DFT results

Calculations on Mg_{Cu} in tetragonal AgCu2NbSe4 [P-42m, no. 111] (in the growth regime where the defect forms most readily) with r2SCAN+rVV10 with HSE06 band edges (remark: further charges may be stable) yield a formation energy with Fermi level at valence band top (charge +1) of 0.64 eV and a formation energy with Fermi level at valence band top (charge 0) of 2.02 eV.
With r2SCAN with HSE06 band edges, we obtain for Al_{Mg} in tetragonal MgZnS2 [P-4m2, no. 115] (in the growth regime where the defect forms most readily) a formation energy with Fermi level at valence band top (charge +1) of -2.52 eV, a formation energy with Fermi level at valence band top (charge 0) of 1.23 eV and a formation energy with Fermi level at valence band top (charge -1) of 5.17 eV.